Task: estimate the DFT-r2SCAN result for AmMo2O7F in P2/c.
Answer: energy above the convex hull 19 meV/atom, cohesive energy (E_coh) 5.66 eV per atom, mass density 5.50 g/cm³ and formation energy with SOC -2.554 eV per atom

Q: What does r²SCAN+rVV10 give for CsLuCdTe3 in Cmcm (at 300 K)?
A: The cubic force at classical thermal amplitudes (% of harmonic) is 22, the percent of heat-carrying phonon scattering due to four-phonon processes is 13 and the coherence contribution to lattice thermal conductivity in percent is 6.

Q: What does DFT-r2SCAN give for BaSi2O5 in C2/c?
A: The mass density is 3.72 g/cm³, the formation energy with respect to competing phases is -3 meV/atom and the cohesive energy (E_coh) is 6.37 eV per atom.
In experiments on BaSi2O5 (sanbornite, Pnma), the density is 3.712 g/cm³ (single crystal).

Q: What does r²SCAN+U give for MnTiSiO5 in C2/c?
A: The lowest Γ-point optical vibrational wavenumber is -66 cm^-1.

Task: estimate the DFT-r2SCAN result for Sc6Zn5Sn in Cmmm.
Answer: volume-specific absorption cross-section σ_abs/V of a small sphere in H₂O (400–700 nm) 16 μm²/μm³ and volume-specific absorption cross-section σ_abs/V of a small sphere in H₂O (700–1350 nm) 4.1 μm²/μm³

Task: estimate the DFT-r2SCAN result for Ca2RhGa3 in P6_3/mmc.
Answer: mean atoms-in-molecules (AIM) charge on Ca 1.31 e, mean atoms-in-molecules (AIM) charge on Rh -1.24 e and mean atoms-in-molecules (AIM) charge on Ga -0.46 e

Task: estimate the HSE06 + SOC result for electrons in BaMgSiS4 in P21/m.
Answer: thermoelectric power (TEP) at 300 K with doping of 1e+18 per cubic centimetre -602 uV/K, thermoelectric power (TEP) at 300 K with doping of 1e+19 per cubic centimetre -405 uV/K, thermoelectric power (TEP) at 300 K with doping of 1e+20 per cubic centimetre -221 uV/K and thermoelectric power (TEP) at 300 K with doping of 1e+21 per cubic centimetre -79 uV/K

Task: estimate the DFT-HSE06 result for C4H7AgN2O3 in C222_1.
Answer: computed Eg 4.96 eV